## WRu3Al2 (P4/mmm, no. 123)
hybrid DFT (HSE06) results
cell volume V: 82.05 Å³
number of formula units Z: 1

## Mg2CuAlSe4 (I-42m)
vdW-DF results
cell volume V: 413.8 Å³
number of formula units Z: 2
volume per atom: 25.86 Å³

## TiSi (Cmmm, no. 65)
PET-OMat-S (machine-learned potential) results
cell volume V: 58.46 Å³
number of atoms in the cell: 4
volume per atom: 14.61 Å³

## hcp Na
WC results
cell volume V (2 atoms): 72.96 Å³
volume per atom: 36.48 Å³

## In2AlAsSb2 (Imm2, no. 44)
PBE+D4 results
cell volume V (Z = 2): 368.8 Å³

## Ba2HfSTe2Se (Immm, no. 71)
hybrid DFT (HSE06) results
cell volume V: 452.3 Å³
number of atoms in the cell: 14

## SnPb3Ge8 (Cm, no. 8)
DFT (PBEsol) results
cell volume V (Z = 2): 666.3 Å³

## Mo2SSeTe2 (Cm)
rVV10 results
cell volume V: 278.5 Å³
number of atoms in the cell: 12

## Cs2Hg3S4 (Ibam, no. 72)
DFT (r2SCAN) results
cell volume V (36 atoms): 1084 Å³

## Ba2Pd4AuGa3 (P-4m2, no. 115)
DFT (r2SCAN) results
cell volume V (Z = 1): 215.5 Å³
volume per atom: 21.55 Å³

## Ru2CuAl3 (Cmmm, no. 65)
OFR2 results
cell volume V: 156.5 Å³
number of formula units Z: 2
volume per atom: 13.04 Å³

## La4Ni3Au (Pmm2, no. 25)
DFT (r2SCAN) results
cell volume V (Z = 1): 192.2 Å³

## CsKCa2Sb2 (P4mm, no. 99)
DFT (PBEsol) results
cell volume V: 240.8 Å³
number of formula units Z: 1

## NdRuSi2 (P21/m, no. 11)
DFT (r2SCAN) results
cell volume V: 147.8 Å³
number of formula units Z: 2

## Rb2ThF6 (P-62m, no. 189)
r2SCAN+rVV10 results
cell volume V: 152.5 Å³
number of atoms in the cell: 9

## Ti2ZnSn (P4/mmm, no. 123)
hybrid DFT (HSE06) results
cell volume V: 68.32 Å³
number of formula units Z: 1